| Crystal | Space group | Method | Bulk modulus K [GPa] |
|---|---|---|---|
| Fe5GeSi4 | #164 | r2SCAN meta-GGA | 195 |
| ZrO(SeO3) | #62 | r2SCAN+rVV10 | 71 |
| CaFe2P2 | #139 | r2SCAN meta-GGA | 61 |
| Li2CdSn | #216 | HISS | 44 |